First-principles data

Crystal	Space group	System	Functional	Result
C20H26CoF8N4O10 (110) surface	P-1	terminated by a half layer of H, with F (out of OFH), O (out of COH), H (out of H2N), F (out of FH2), COH (out of C2OH), O, CoC2, O, C2O (out of C2OH) and FH2 beneath, from the bulk band edges	r2SCAN+rVV10	surface electron affinity 2.83 eV
Al4Rh5Zr	P4/mmm	-	r2SCAN meta-GGA	absorption of a small sphere in water (400 to 700 nm) 17 μm²/μm³; absorption of a small sphere in water (700 to 1350 nm) 5.3 μm²/μm³